Computed values

BaIrSbF (P4/nmm); r²SCAN; formation energy from the elements -1.9 eV/atom
MgPo$_6$Te$_2$ (P4/nmm); r²SCAN; formation energy from the elements -0.2 eV/atom
Lu$_2$ZnS$_4$ (Fd-3m); HSE; formation energy from the elements -1.9 eV/atom
dihafnium silicide (Hf$_2$Si) (I4/mcm); PET-OMAD-S (machine-learned potential); formation energy from the elements -0.8 eV/atom [measured: formation enthalpy = -188.3 kJ/mol]
BaCu$_2$S$_2$ (I4/mmm); r²SCAN+rVV10 (remark: doubtful: it includes the strain energy of another functional's geometry); formation energy from the elements -1.2 eV/atom
Hg$_2$MoO$_4$·H$_2$O (C2/c); r²SCAN+rVV10; formation energy from the elements -1.3 eV/atom
HgZnTe2 (I-42d); r²SCAN; formation energy from the elements -0.4 eV/atom
Y$_2$GaAs (Pmmn); r²SCAN; formation energy from the elements -1.3 eV/atom
DyNiSb$_2$ (P4/nmm); r²SCAN; formation energy from the elements -0.8 eV/atom
ordered Al$_{0.75}$In$_{0.25}$Sb (P-43m); GGA-PBEsol; formation energy from the elements -0.1 eV/atom
RaBaI$_3$ (Cmc2$_1$); r²SCAN+rVV10; formation energy from the elements -1.9 eV/atom
LiTiP$_2$S$_6$ (C2); r²SCAN+rVV10; formation energy from the elements -0.9 eV/atom